Simulation summary

We ran r2SCAN+U on BaSr7Mo8O24 (space group P2, #3) and found that its total spin moment per formula unit is 0.00 μB.